Computed values

Within HSE06 hybrid DFT, Mg$_2$STe in P3m1 (uniaxially strained by -1% along [0001]) is found to have a theoretical E$_g$ of 2.45 eV.
Within r2SCAN meta-GGA, Ca2ZnNi2 in Immm is found to have a lattice parameter along the a axis of 4.127 angstrom, a unit-cell edge length b of 5.242 angstrom, a c of 8.744 angstrom, a crystal density of 4.616 g cm⁻³, a mean nearest-neighbor separation of 2.666 angstrom and a shortest Zn–X distance (X in the first shell) of 2.462 angstrom.